First-principles data

## alpha-manganese molybdate, element: O
r²SCAN+U results
formation energy of a surface O vacancy: 4.49 eV